* Sc4BiAsTe2 [P2/m]: DFT (r2SCAN) C11 121 GPa, C12 36.4 GPa, C13 48.0 GPa, C22 126 GPa, C23 49.7 GPa, C33 116 GPa
* Gd3BiO3 [C2/m]: DFT (r2SCAN) C11 146 GPa, C12 76.1 GPa, C13 58.4 GPa, C22 186 GPa, C23 76.6 GPa, C33 139 GPa
* Na3SbO3 [I-43m]: DFT (r2SCAN) C11 90.6 GPa, C12 23.3 GPa, C44 32.2 GPa
* Zr4Cu2S [C2/m]: DFT (r2SCAN) C44 49.7 GPa, C55 62.6 GPa, C66 75.3 GPa, C15 4.7 GPa, C25 11.6 GPa, C35 -3.9 GPa
* Mg2ZrRh3 [P-3m1]: DFT (r2SCAN) C11 240 GPa, C12 104 GPa, C13 97.3 GPa, C33 251 GPa, C44 66.9 GPa, C14 4.9 GPa
* Sr4InP [C2/c]: DFT (r2SCAN) C11 40.2 GPa, C12 16.0 GPa, C13 11.4 GPa, C22 44.8 GPa, C23 11.4 GPa, C33 42.4 GPa
* Co3Ni2Pt2 [C2/m]: DFT (r2SCAN) C46 4.6 GPa
* La5Ag4In [P4/mmm]: DFT (r2SCAN) C11 70.7 GPa, C12 41.7 GPa, C13 47.6 GPa, C33 71.4 GPa, C44 24.0 GPa, C66 27.0 GPa
* 15R-zinc monosulfide: DFT (r2SCAN) C11 128 GPa, C12 58.9 GPa, C13 44.9 GPa, C33 151 GPa, C44 29.9 GPa, C14 2.6 GPa
* Pr3Si2O7Cl3 [P21]: DFT (r2SCAN) C44 47.5 GPa, C55 51.8 GPa, C66 44.3 GPa, C15 -2.4 GPa, C25 3.5 GPa, C35 2.0 GPa
* Sr9As4S15 [R3m]: r2SCAN+rVV10 and r2SCAN C11 74.5 GPa, C12 27.1 GPa, C13 26.9 GPa, C33 69.3 GPa, C44 23.9 GPa, C14 -5.7 GPa
* xenon(IV) fluoride [P21/c]: r2SCAN+rVV10 C46 0.6 GPa